First-principles data

GaAl3N4 in Pm, monoclinic, T = 300 K / DFT (r2SCAN) / median mean free path of heat-carrying phonons 520 nm / median group speed of heat-conducting phonon modes 5.2 km s⁻¹ / median phonon scattering time for heat-carrying modes 92 ps
Ca2Ga2Se2S3 in P-3m1, at 600 K / r²SCAN+rVV10 / median mean free path of heat-carrying phonons 25 nm / median group speed of heat-conducting phonon modes 2.4 km s⁻¹ / median phonon scattering time for heat-carrying modes 9.4 ps
anatase (TiO2), T = 300 K / DFT (r2SCAN) / median mean free path of heat-carrying phonons 22 nm / median group speed of heat-conducting phonon modes 4.0 km s⁻¹ / median phonon scattering time for heat-carrying modes 4.5 ps
MgMnSiO5 in P-1, triclinic, T = 300 K / r²SCAN+U / median mean free path of heat-carrying phonons 2.5 nm / median group speed of heat-conducting phonon modes 2.8 km s⁻¹ / median phonon scattering time for heat-carrying modes 0.94 ps